First-principles data

When ScCoSi3 (#107) is calculated with r2SCAN, the resistivity–mean free path product along the worst axis is 18.9 ×10⁻¹⁶ Ω m². When ScAlSb2S6 (#160) is calculated with r2SCAN+D3(BJ), the heat of formation is -0.99 eV/atom. When V3Mo3Ge2 (#155) is calculated with r2SCAN, the density of electronic states at ε_F is 0.39 per eV per atom. We ran r2SCAN on Cs2Ca2PAs (I-4m2) (remark: doubtful) and found that its hole effective mass m_h* harmonically averaged over directions is 1.286 m_e. As measured, Ge (Fd-3m) has a surface ionisation energy of 4.8 eV (300 K, photoelectric threshold). When the Ge-I(110) surface (terminated by a half-occupied layer of Ge over Ge, from the bulk band edges) is calculated with r2SCAN, the surface ionization potential is 4.87 eV. When Re2SeS3 (#2) is calculated with r2SCAN+rVV10, the shear modulus is 36.9 GPa, the Young's modulus of elasticity is 91.0 GPa, the Poisson ratio is 0.23, the crystallographic density D_x is 7.93 g/cc, the inverse volume compressibility is 36.0 GPa and the elastic anisotropy (universal index) is 9.3. When VSn (#166) is calculated with PBEsol+DMFT, the largest long-lived d-shell local moment in the paramagnetic state is 1.447 μB, the maximum short-time (τ = 0) d-shell moment is 2.418 μB and the quasiparticle mass renormalization is 2.531. We ran r2SCAN on Mg4PdCu2 (#166) and found that its density of electronic states at ε_F is 0.37 per eV per atom.